| Compound | Symmetry | Case | Method | Static permittivity |
|---|---|---|---|---|
| ZnInAlS₄ | I4̄ | -3% biaxial strain parallel to (100) | PBEsol | 9.1 |